At the DFT (PBEsol) level, LaCuC2 (Amm2) shows a cell volume V (Z = 2) of 112.2 Å³.
According to DFT (r2SCAN), monoclinic AgMgInSe3 (Cm) has a cell volume V of 330.0 Å³ and a number of formula units Z of 2.